BaSeS2 (space group P-421m); r²SCAN+rVV10; heat capacity at constant volume (50 K) 35.6 J/(mol K); heat capacity at constant volume (100 K) 65.2 J/(mol K); heat capacity at constant volume (200 K) 86.8 J/(mol K); heat capacity at constant volume (298 K) 93.2 J/(mol K); heat capacity at constant volume (600 K) 98.0 J/(mol K); heat capacity at constant volume (1000 K) 99.2 J/(mol K)